Simulation summary

Task: estimate the r2SCAN meta-GGA result for monoclinic ZrTi₅C₃ (space group C2/m).
Answer: average interband contribution to Im(ε) in the 800–2500 nm range 22

Q: What does r2SCAN meta-GGA give for hexagonal Nb₄AuSnB₂ (space group P6̄m2)?
A: The average interband contribution to Im(ε) in the 800–2500 nm range is 44.

Task: estimate the r2SCAN meta-GGA result for hexagonal Ba₂Ga₃Al₆ (space group P6̄2m).
Answer: average interband contribution to Im(ε) in the 800–2500 nm range 34

Q: What does r2SCAN meta-GGA give for monoclinic PtAuSb₄ (space group P2₁/c)?
A: The average interband contribution to Im(ε) in the 800–2500 nm range is 22.

Q: What does r2SCAN meta-GGA give for orthorhombic Ca₄In₃Si (space group Pmm2)?
A: The average interband contribution to Im(ε) in the 800–2500 nm range is 11.

Q: What does r2SCAN meta-GGA give for orthorhombic Zr₆C₄As (space group Cmcm)?
A: The average interband contribution to Im(ε) in the 800–2500 nm range is 28.

Q: What does r2SCAN meta-GGA give for orthorhombic Sc₂Pt₄Si₃ (space group Cmce)?
A: The average interband contribution to Im(ε) in the 800–2500 nm range is 32.

Task: estimate the r2SCAN+rVV10 result for monoclinic Ca₂ScHfSb₄ (space group P2/m).
Answer: average interband contribution to Im(ε) in the 800–2500 nm range 15

Task: estimate the r2SCAN meta-GGA result for orthorhombic Cu₂ZnGa (space group Pmmn).
Answer: average interband contribution to Im(ε) in the 800–2500 nm range 11

Task: estimate the r2SCAN meta-GGA result for tetragonal Ti₈FeRh₃ (space group P4/mmm).
Answer: average interband contribution to Im(ε) in the 800–2500 nm range 43

Q: What does r2SCAN meta-GGA give for trigonal Mg₂Rh₃Bi (space group P3̄m1)?
A: The average interband contribution to Im(ε) in the 800–2500 nm range is 31.

Q: What does r2SCAN meta-GGA give for orthorhombic LiIrPt₂ (space group Cmmm)?
A: The average interband contribution to Im(ε) in the 800–2500 nm range is 58.